First-principles data

Within optB88-vdW, AlWS4 (Cmmm, no. 65) (sheared by +1.8% between the [100] and [001] axes) is found to have a lowest optical phonon at the zone centre (negative if imaginary) of -127.9 cm⁻¹.
Sn2Hf (P6_222, no. 180) was studied in r2SCAN, where its volume equals 22 Å³/atom.